Calculated properties

crystal	space group	system	theory	N(E) within ~0.2 eV of EF [states/eV per atom]
IrIn4	Im-3m, No. 229	on the lattice of CoIn4	LDA	0.715